{"compound": "L12 Ni3Mn", "method": "r2SCAN", "Fermi-level DOS projected onto Mn 3d orbitals (per eV per Mn atom)": 0.18, "Fermi-level DOS projected onto Ni 3d orbitals (per eV per Ni atom)": 0.41}
{"compound": "CaAl2Si2-type Cd2BaAs2", "space_group": "P-3m1", "method": "r2SCAN + SOC", "spin-orbit split-off energy [eV]": 0.28, "VB spin splitting [meV]": 0.00, "valence-band spin-splitting strength αv [eV Å]": 0.00, "SOC-induced conduction-band spin splitting [meV]": 0.00, "spin-splitting strength α in the conduction band [eV Å]": 0.00}